When monoclinic HfS₄Zr (P2/m) is calculated with r²SCAN+D3(BJ), the unit-cell volume is 137.7 Å³ and the number of formula units Z is 1. When tetragonal LiOPrS (P4/nmm) is calculated with CHGNet 0.3.0 (machine-learned potential), the unit cell volume is 138.4 Å³, the number of atoms in the cell is 8 and the volume per atom is 17.30 Å³. We ran r2SCAN on orthorhombic BrClEu₂F₂ (Pmma) and found that its unit-cell volume is 245.8 Å³ and its number of atoms in the cell is 12. We ran PBEsol on monoclinic GaInPSb (Cm) and found that its unit cell volume is 428.6 Å³ and its number of formula units Z is 4. When CdSb-type zinc monoantimonide is calculated with MACE-MPA-0+D3(BJ) (machine-learned potential), the unit cell volume is 388.8 Å³, the number of atoms in the cell is 16 and the volume per atom is 24.30 Å³. When orthorhombic FeLa₄Mn₃Si₄ (Pmm2) is calculated with MACE-MPA-0 (machine-learned potential), the unit cell volume (12 atoms) is 249.1 Å³. We ran r2SCAN on tetragonal ClPZn₂ (I4̄2d) and found that its unit cell volume (16 atoms) is 350.1 Å³. We ran r2SCAN on orthorhombic Ge₄LiMn₄Zn₄ (Imm2) and found that its unit cell volume is 401.7 Å³ and its number of atoms in the cell is 26.